Computed values

1. elpasolite Cs2LiYBr6: PBE0 cell volume 1375 Å³, number of atoms in the cell 40, volume per atom 34.37 Å³
2. CaC4O4 [I4_1/amd, no. 141]: r2SCAN+rVV10 cell volume (Z = 4) 479.9 Å³
3. kyawthuite (BiSbO4): r2SCAN+rVV10 cell volume 309.1 Å³, number of formula units Z 4
4. Hg2Sb2O7 pyrochlore: r2SCAN+rVV10 cell volume 1113 Å³, number of formula units Z 8